formula  symmetry  functional  result
MgSi  P$\bar{1}$  DFT (r2SCAN)  maximum ρλ over the transport axes 35.8 ×10⁻¹⁶ Ω m²
Sc2AuAl2  P4/mbm  DFT (r2SCAN)  maximum ρλ over the transport axes 23.0 ×10⁻¹⁶ Ω m²
FeSn2  C2/m  DFT (r2SCAN)  maximum ρλ over the transport axes 19.8 ×10⁻¹⁶ Ω m²; spin polarization P of the electric current 56 %
ZnCaSi  P6$_{3}$/mmc  DFT (r2SCAN)  maximum ρλ over the transport axes 94.0 ×10⁻¹⁶ Ω m²
GaZn$_{4}$Au$_{3}$La$_{2}$  P$\bar{4}$m2  DFT (r2SCAN)  maximum ρλ over the transport axes 29.6 ×10⁻¹⁶ Ω m²
La2AgAl3  Fmmm  DFT (r2SCAN)  maximum ρλ over the transport axes 29.8 ×10⁻¹⁶ Ω m²
Ga$_{2}$CuPd$_{9}$  P4/mmm  DFT (r2SCAN)  maximum ρλ over the transport axes 11.5 ×10⁻¹⁶ Ω m²
IrScGe  Pnma  DFT (r2SCAN)  maximum ρλ over the transport axes 62.9 ×10⁻¹⁶ Ω m²
PuPa$_{2}$Rb$_{3}$Te$_{6}$  C2/m  r²SCAN+rVV10  maximum ρλ over the transport axes 624 ×10⁻¹⁶ Ω m²; spin polarization P of the electric current 100 %
Pt$_{4}$Pd$_{3}$Rh  I4/mmm  DFT (r2SCAN)  maximum ρλ over the transport axes 7.08 ×10⁻¹⁶ Ω m²; spin polarization P of the electric current 4 %
FeZr$_{3}$Sc  Pnma  DFT (r2SCAN)  maximum ρλ over the transport axes 41.7 ×10⁻¹⁶ Ω m²
NbZrGe$_{2}$Sb$_{2}$  P4mm  DFT (r2SCAN)  maximum ρλ over the transport axes 86.5 ×10⁻¹⁶ Ω m²
Ir$_{3}$Rh$_{3}$Ni  P6$_{3}$/m  DFT (r2SCAN)  maximum ρλ over the transport axes 15.5 ×10⁻¹⁶ Ω m²; spin polarization P of the electric current -30 %
TlMgAcH  P4/nmm  DFT (r2SCAN)  maximum ρλ over the transport axes 31.9 ×10⁻¹⁶ Ω m²
PaRuPt2  P4/mmm  DFT (r2SCAN)  maximum ρλ over the transport axes 12.1 ×10⁻¹⁶ Ω m²
Rh3Ir7  C2/m  DFT (r2SCAN)  maximum ρλ over the transport axes 5.39 ×10⁻¹⁶ Ω m²